Computed values

Within DFT-HSE06, the complex formed by a calcium-for-hafnium substitution and a zirconium-for-hafnium substitution (Ca_Hf–Zr_Hf) in monoclinic hafnium(IV) oxide (remark: shallow levels aren't counted) is found to have a lowest stable net charge of -2 e.